1. titanium palladium germanide (TiPdGe) (P-62m): MACE-MPA-0 (machine-learned potential) volume of the unit cell (9 atoms) 141.9 Å³
2. W2Ti3C5 (P-6m2): DFT-r2SCAN unit cell volume 105.7 Å³, number of formula units Z 1
3. Au3Sn5P6 (I-43m): r2SCAN+rVV10 volume of the unit cell 1257 Å³, number of atoms in the cell 56
4. LaNi$_2$Ga intermetallic (R-3m): r2SCAN+rVV10 unit-cell volume (hexagonal axes) 215.4 Å³, number of formula units Z 3, volume per atom 17.95 Å³
5. Sr(OH)2·2H2O (Cm): DFT-r2SCAN unit cell volume (22 atoms) 203.7 Å³
6. Ag$_2$BaSiS$_3$Se (P2$_1$): DFT-HSE06 volume of the unit cell (16 atoms) 385.5 Å³
7. SnPtS3Te (P3m1): rVV10 unit cell volume (6 atoms) 142.4 Å³
8. calcium cadmium oxide (Ca$_2$CdO$_3$) (Immm): vdW-DF3-opt2 cell volume V (12 atoms) 172.4 Å³